Calculated properties

| Formula | Symmetry | Functional | Remark | Result |
|---|---|---|---|---|
| PdPtAgZn | I4/mmm | vdW-DF2 | - | unit cell volume 276.3 Å³; number of formula units Z 4 |
| HfSi₄C₄Sn | Cm | r2SCAN | - | unit cell volume 278.8 Å³; number of atoms in the cell 20; volume per atom 13.94 Å³ |
| Mn2CoZn | Pm-3m | r2SCAN | - | unit cell volume (Z = 4) 208.5 Å³ |
| CdO | Fm3̄m | PBE+D3(BJ) | - | unit cell volume 105.4 Å³; number of formula units Z 4 |
| Sr₂CaZn₃Sn₄ | P4̄m2 | r2SCAN | - | unit cell volume 267.0 Å³; number of atoms in the cell 10 |
| ZrMn₃SnB | P6/mmm | r2SCAN | - | unit cell volume 175.7 Å³; number of formula units Z 2 |
| C₄H₄CoN₂O₁₀V₄ | P2₁/m | r2SCAN+rVV10 | - | unit cell volume (50 atoms) 555.5 Å³; volume per atom 11.11 Å³ |
| Li2FeScO4 | I-4m2 | r2SCAN+U | - | unit cell volume (Z = 2) 152.0 Å³; volume per atom 9.500 Å³ |
| SnHfO₄ | Cmmm | PBE | - | unit cell volume (Z = 2) 152.6 Å³ |
| alpha-GaF₃ | - | PBE | - | unit cell volume (hexagonal axes, 24 atoms) 300.1 Å³ |
| Fe | Fm3̄m | PET-OMat-S (machine-learned potential) | - | unit cell volume 41.30 Å³; number of atoms in the cell 4; volume per atom 10.33 Å³ |
| AlB2-type YB₂ | P6/mmm | r2SCAN | - | unit cell volume (Z = 1) 36.44 Å³; volume per atom 12.15 Å³ |
| Hf2CuAu2 | I4/mmm | r2SCAN | - | unit cell volume 177.8 Å³; number of atoms in the cell 10 |
| Zr₂N₂Se | P6₃/mmc | PBEsol | - | unit cell volume 149.5 Å³; number of formula units Z 2 |
| Rb₃YIrO₆ | R3̄c | r2SCAN | - | unit cell volume (hexagonal axes) 1178 Å³; number of atoms in the cell 66 |
| V4Mn | I4/m | r2SCAN+rVV10 | - | unit cell volume 124.7 Å³; number of formula units Z 2 |
| BaCaCu₄Si₄ | Cmmm | MACE-MPA-0 (machine-learned potential) | - | unit cell volume 357.9 Å³; number of formula units Z 2 |
| SnGeO2 | Cm | LDA | - | unit cell volume (16 atoms) 241.3 Å³ |
| FeMn₄ | I4/m | PBEsol | not the ground state; doubtful | unit cell volume 102.5 Å³; number of atoms in the cell 10; volume per atom 10.25 Å³ |
| Sn₃SiO₈ | C2/m | r2SCAN | - | unit cell volume 261.4 Å³; number of formula units Z 2; volume per atom 10.89 Å³ |
| TiVTa₂O₈ | Imm2 | r2SCAN | - | unit cell volume 268.0 Å³; number of atoms in the cell 24 |
| CaLaZn₂As₂ | P3̄m1 | PBEsol | - | unit cell volume (Z = 1) 129.8 Å³; volume per atom 21.64 Å³ |
| ScFeSi | I4/mmm | r2SCAN | - | unit cell volume 185.9 Å³; number of formula units Z 4; volume per atom 15.49 Å³ |
| tetragonal PdO | P4₂/mmc | PBEsol | - | unit cell volume 49.16 Å³; number of formula units Z 2; volume per atom 12.29 Å³ |
| Pd3Hg | Pm-3m | r2SCAN+rVV10 | - | unit cell volume 64.08 Å³; number of formula units Z 1 |
| Na2BaBe2F8 | R-3m | PET-MAD-S 1.6 (machine-learned potential) | - | unit cell volume (hexagonal axes) 476.8 Å³; number of formula units Z 3 |
| Eu₂O₂(SO₄) | C2/c | vdW-DF-cx | - | unit cell volume (Z = 4) 445.0 Å³ |
| BaPtF₆ | R3̄m | AM05 | - | unit cell volume (hexagonal axes, 24 atoms) 357.2 Å³ |
| BaNd₂Ir₂H₁₂Te | P3̄m1 | r2SCAN | - | unit cell volume (Z = 1) 231.5 Å³; volume per atom 12.86 Å³ |
| BaPd₂Zn₅ | Immm | r2SCAN | - | unit cell volume (Z = 2) 310.6 Å³ |
| BiGeO2(AsO4) | P1 | HSE06 | - | unit cell volume (Z = 1) 142.0 Å³ |
| Sn₂GeSi | R3m | PET-OMat-S (machine-learned potential) | - | unit cell volume (hexagonal axes) 348.2 Å³; number of formula units Z 3 |